Calculated properties

With HSEsol, we obtain for ordered Rb$_{0.5}$Li$_{0.5}$HBrCl (#5) (-1.2% [010] uniaxial strain) a calculated min. direct gap of 5.540 eV.

Calculations on cinnabar-type HgSe with HSE06+D3(BJ) yield a calculated min. direct gap of 1.522 eV and a median of the optical transition energies of 4.250 eV. In the lab, HgSe (F-43m) shows a band gap of 0.0 eV (zero-gap material).